Computed values

Within r²SCAN+rVV10, silver indium sulfide (101)/silver aluminum selenide (101) (remark: not checked against measurements) is found to have a VBO (AgInS2 − AgAlSe2) of -0.01 eV and a CBO (AgInS2 − AgAlSe2) of -0.99 eV.

Within r²SCAN, CoAl2 [Fd-3m] is found to have a compression modulus of 144 GPa.

Holes in AsS2 [C2] was studied in HSE06 + spin-orbit coupling, where its (PF/τ)_max (300 K) equals 12 ×10¹⁰ W/(m K² s), its (PF/τ)_max (600 K) equals 35 ×10¹⁰ W/(m K² s) and its (PF/τ)_max (900 K) equals 54 ×10¹⁰ W/(m K² s).

Tl2CuRhBr6 [Fm-3m] was studied in r²SCAN+rVV10, where its theoretical minimum direct band gap equals 0.41 eV and its theoretical band gap including spin-orbit coupling equals 0.26 eV.